We ran r2SCAN+U on SrV₂F₆ (P3̄1m) and found that its unit cell volume (9 atoms) is 133.4 Å³.

We ran WC on Sc₂SSe₂ (Immm) and found that its cell volume V is 221.3 Å³, its number of atoms in the cell is 10 and its volume per atom is 22.13 Å³.

We ran DFT (LDA) on Al₂TaNbO₈ (Cm) and found that its cell volume V is 276.4 Å³ and its number of formula units Z is 2.

We ran DFT-r2SCAN on MgPd₂In (Fm3̄m) and found that its unit cell volume (Z = 4) is 265.3 Å³.

We ran rev-vdW-DF2 on ordered CaAgTeI₀.₂₅Cl₀.₇₅ (Cm) and found that its unit-cell volume is 910.9 Å³, its number of atoms in the cell is 32 and its volume per atom is 28.47 Å³.

When fluorite-type NiSi₂ is calculated with DFT-r2SCAN, the cell volume V is 156.1 Å³, the number of formula units Z is 4 and the volume per atom is 13.01 Å³.

When wurtzite-stannite Cu₂ZnSiS₄ is calculated with PET-OMat-S (machine-learned potential), the unit-cell volume (16 atoms) is 293.6 Å³ and the volume per atom is 18.35 Å³.

We ran DFT-r2SCAN on Mg₂RhSn₂ (C2/m) and found that its unit cell volume (Z = 4) is 428.8 Å³.

When V₂NiB₂ (Pnnm) is calculated with DFT-PBE, the cell volume (20 atoms) is 189.4 Å³.

We ran DFT-HSE06 on WMoRu6 (P-6m2) and found that its volume of the conventional unit cell is 110.0 Å³, its number of atoms in the cell is 8 and its volume per atom is 13.75 Å³.

When Al₂B₄N₃Sb₃ (P3m1) is calculated with rev-vdW-DF2, the unit cell volume is 166.5 Å³ and the number of atoms in the cell is 12.

When ScPb₂BiO₆ (Amm2) is calculated with DFT-r2SCAN, the cell volume (Z = 2) is 291.9 Å³ and the volume per atom is 14.59 Å³.